| compound | space group | case | method | remark | result |
|---|---|---|---|---|---|
| Ti3Fe2O8 | C2/m | - | DFT (PBEsol) | - | magnetization M 0.62 μ_B/atom |
| Bi2Ti4O11 | C2/m | - | DFT (r2SCAN) | - | relative change in cell parameter a (%) for a relative volume change of 1% 0.45; Δb/b (%) per 1% ΔV/V 0.11; relative change in cell parameter c (%) for a relative volume change of 1% 0.46 |
| A15 RhNb3 | - | - | DFT (r2SCAN) | - | average on-site force constant of Nb 178 N/m; average on-site force constant of Rh 131 N/m |
| Al11RuY | C2/m | - | DFT (r2SCAN) | - | real part of the dielectric constant at a wavelength of 633 nm -14; imaginary part of the dielectric function at 633 nm 30 |
| Pd2RuTi3 | P4/mmm | - | DFT (r2SCAN) | metallic, and in good metals electrons carry most of the heat | ratio of bulk to shear moduli (K/G) 2.87; longitudinal speed of sound 5.58 km s⁻¹; transverse acoustic velocity 2.72 km s⁻¹; Debye-averaged speed of sound 3.06 km s⁻¹; θD 367 K; glass limit of κ_lat 0.99 W/(m K) |
| GaMg14Si | Amm2 | - | DFT (r2SCAN) | - | real part of the dielectric constant at a wavelength of 633 nm -32; imaginary part of the dielectric function at 633 nm 16 |
| GaRh4Sr2As3 | P-4m2 | - | DFT (r2SCAN) | - | bulk modulus B 121 GPa |
| PbO | I4/m | +1.2% shear deformation between [100] and [001] | r2SCAN+rVV10 | - | average distance from each atom to its closest neighbor 2.222 Å; shortest center-to-vertex distance in the O coordination polyhedron 2.221 Å; distance from O to its farthest first-shell neighbor 2.232 Å |
| La(SO4)Cl | P21/c | - | DFT (r2SCAN) | - | bulk modulus B 54 GPa |
| Sr2Cu2MgO2Se2 | I4/mmm | at 16 GPa | HSE06+BSE | - | Eb^exc of the direct-exciton ground state 0.299 eV; n(589 nm) with excitonic effects 2.651 |
| Sn2TiO4 | P42/mbc | (110) face, Sn termination above O | DFT (r2SCAN) | - | scalar surface stress ½ Tr f (positive if tensile) 0.1 N/m |
| Zn2PtCa8 | C2/m | - | DFT (r2SCAN) | - | E_form -0.27 eV/atom |
| Sr2GaTaO6 | I4/m | - | r2SCAN+U | - | magnetization M 0.00 μ_B/atom |
| SnBa4As4 | P42/nmc | - | hybrid DFT (HSE06) | - | computed Eg 0.84 eV |
| Cu2CrI6 | R3 | - | rev-vdW-DF2+SOC | - | computed Eg 0.00 eV |
| BaAu3 | Pmmm | - | DFT (r2SCAN) | - | Vzz(Ba) 3.96 ×10²¹ V/m²; Ba quadrupolar asymmetry parameter ηQ 0.73; Ba quadrupolar coupling constant CQ (absolute value) 22.6 MHz; frequency of the uppermost Ba NQR line 12.3 MHz |